Computed values

molybdenum dinitride (MoN2) in P-6m2 by r²SCAN + SOC (remark: The undoped crystal's own electrons and holes change the coefficient by 10 μV/K or more up to 10¹⁸ per cm³ at 900 K, and the second set's often at heavier doping and lower temperature too. Those values hang on the gap, and on giving electrons and holes the same relaxation time. r2SCAN usually makes a gap too narrow. HSE06 gives these bands a gap of 1.17 eV) -> undoped Seebeck coefficient (a, 600 K) 25 μV/K, undoped Seebeck coefficient (a, 900 K) 36 μV/K, undoped Seebeck coefficient (c, 600 K) 509 μV/K, undoped Seebeck coefficient (c, 900 K) 323 μV/K
BaAg2TiSe3S in P1 by r²SCAN + SOC (remark: The undoped crystal's own electrons and holes change the coefficient by 10 μV/K or more up to 10¹⁸ per cm³ at 900 K, and the second set's often at heavier doping and lower temperature too. Those values hang on the gap, and on giving electrons and holes the same relaxation time. r2SCAN usually makes a gap too narrow. HSE06 gives these bands a gap of 1.33 eV) -> undoped Seebeck coefficient (best conducting, 600 K) 354 μV/K, undoped Seebeck coefficient (best conducting, 900 K) 293 μV/K, undoped Seebeck coefficient (second, 600 K) 457 μV/K, undoped Seebeck coefficient (second, 900 K) 333 μV/K, undoped Seebeck coefficient (third, 600 K) 328 μV/K, undoped Seebeck coefficient (third, 900 K) 243 μV/K
La2GeI2 in R-3m by HSE06 + SOC -> undoped Seebeck coefficient (a, 300 K) -616 μV/K, undoped Seebeck coefficient (a, 600 K) -342 μV/K, undoped Seebeck coefficient (a, 900 K) -239 μV/K, undoped Seebeck coefficient (c, 300 K) 671 μV/K
Ti2Ni2AlSb in I-42d by HSE06 + SOC -> undoped Seebeck coefficient (600 K) -377 μV/K, undoped Seebeck coefficient (900 K) -299 μV/K
YCuSeS in P3m1 by r²SCAN + SOC -> undoped Seebeck coefficient (900 K) -38 μV/K
AgAlGeTe4 in I-4 by HSE06 + SOC -> undoped Seebeck coefficient (a, 600 K) 77 μV/K, undoped Seebeck coefficient (a, 900 K) 28 μV/K, undoped Seebeck coefficient (c, 600 K) -272 μV/K, undoped Seebeck coefficient (c, 900 K) -189 μV/K
bismuth selenide (Bi2Se3) in C2/m by HSE06 + SOC -> undoped Seebeck coefficient (300 K) -425 μV/K, undoped Seebeck coefficient (600 K) -240 μV/K, undoped Seebeck coefficient (900 K) -169 μV/K
silver selenide (Ag2Se) in P212121 by r²SCAN + SOC (remark: The undoped crystal's own electrons and holes change the coefficient by 10 μV/K or more up to 10²⁰ per cm³ at 300 K, up to 10²⁰ at 600 K and up to 10²¹ at 900 K, and the second set's often at heavier doping and lower temperature too. Those values, of which some even have their sign reversed, hang on the overlap, and on giving electrons and holes the same relaxation time. r2SCAN can close a real gap. HSE06 gives these bands no gap) -> undoped Seebeck coefficient (300 K) -28 μV/K, undoped Seebeck coefficient (600 K) -35 μV/K, undoped Seebeck coefficient (900 K) -37 μV/K
CaPb3 in Pm-3m by r²SCAN + SOC (remark: The undoped crystal's own electrons and holes change the coefficient by 10 μV/K or more up to 10²⁰ per cm³ at 300 K, up to 10²¹ at 600 K and up to 10²¹ at 900 K, and the second set's often at heavier doping and lower temperature too. Those values, of which some even have their sign reversed, hang on the overlap, and on giving electrons and holes the same relaxation time. r2SCAN can close a real gap. HSE06 gives these bands no gap) -> undoped Seebeck coefficient (300 K) -16 μV/K, undoped Seebeck coefficient (600 K) -27 μV/K, undoped Seebeck coefficient (900 K) -23 μV/K
hexagonal barium titanium sulfide in P63/mmc by r²SCAN + SOC (remark: The undoped crystal's own electrons and holes change the coefficient by 10 μV/K or more up to 10²⁰ per cm³ at 300 K, up to 10²⁰ at 600 K and up to 10²¹ at 900 K, and the second set's often at heavier doping and lower temperature too. Those values, of which some even have their sign reversed, hang on the overlap, and on giving electrons and holes the same relaxation time. r2SCAN can close a real gap. HSE06 gives these bands a gap of 0.17 eV) -> undoped Seebeck coefficient (300 K) -3 μV/K, undoped Seebeck coefficient (600 K) -12 μV/K, undoped Seebeck coefficient (900 K) -2 μV/K
Y2Cu2O2TeSe in P4mm by HSE06 + SOC -> undoped Seebeck coefficient (c, 900 K) -932 μV/K
AgRhSe2 in R-3m by r²SCAN + SOC (remark: The undoped crystal's own electrons and holes change the coefficient by 10 μV/K or more up to 10¹⁸ per cm³ at 300 K, up to 10²⁰ at 600 K and up to 10²⁰ at 900 K, and the second set's often at heavier doping and lower temperature too. Those values, of which some even have their sign reversed, hang on the gap, and on giving electrons and holes the same relaxation time. r2SCAN usually makes a gap too narrow. HSE06 gives these bands a gap of 0.70 eV) -> undoped Seebeck coefficient (300 K) -491 μV/K, undoped Seebeck coefficient (600 K) -292 μV/K, undoped Seebeck coefficient (900 K) -230 μV/K